DFT results

Calculations on a (11-20)-oriented ordered In0.5Ga0.5As0.5Sb0.5 surface (P3m1) (6.5 Å slab) with GGA-PBEsol yield a conduction band minimum below the vacuum level of 4.41 eV.
With HSE, we obtain for a (100)-oriented FOY surface (Pnma) (top layer F, then Y, from the bulk band edges) a conduction band minimum below the vacuum level of -0.83 eV.
Calculations on a (100)-oriented AlI4Na surface (I-4) (14.3 Å slab) with GGA-PBEsol yield a conduction band minimum below the vacuum level of 2.72 eV.
Calculations on a (001)-oriented RbCON4H surface (P-1) (top layer 2 N, then RbN, from the bulk band edges) with r²SCAN yield a conduction band minimum below the vacuum level of 1.06 eV.
Calculations on a freestanding sheet of PdPt2Se6 (P-31m) (thickness 1 layer) with rev-vdW-DF2 yield a conduction band minimum below the vacuum level of 4.78 eV.
Calculations on a (110)-oriented chalcopyrite As2MgSi surface (I-42d) (top layer As, then MgSi, from the bulk band edges) with r²SCAN yield a conduction band minimum below the vacuum level of 3.80 eV.
Calculations on a (010)-oriented O3PbZr surface (Cm) (top layer O, then O and 2 Zr, from the bulk band edges) with HSE yield a conduction band minimum below the vacuum level of 2.38 eV.
Calculations on a (100)-oriented F6InNb surface (Fm-3m) (top layer F, then InNbF4, from the bulk band edges) with r²SCAN yield a conduction band minimum below the vacuum level of 4.07 eV.
Calculations on a (100)-oriented BeSe4Zn3 surface (P-43m) (top layer half a plane of Zn, then 2 Se, from the bulk band edges) with HSE yield a conduction band minimum below the vacuum level of 2.90 eV.
With HSE, we obtain for a (112)-oriented Cu2HgSe4Si surface (I-42m) (top layer Se, then Cu2HgSi, from the bulk band edges) a conduction band minimum below the vacuum level of 5.59 eV.
Calculations on a (312)-oriented Cu2In2MgS5 surface (Cm) (top layer Cu2In2MgS5, then Cu2In2MgS5, from the bulk band edges) with HSE yield a conduction band minimum below the vacuum level of 4.45 eV.
With r²SCAN+rVV10, we obtain for a (010)-oriented CdHK2S4Sb surface (P-1) (top layer K, then K and S, from the bulk band edges) a conduction band minimum below the vacuum level of 1.51 eV.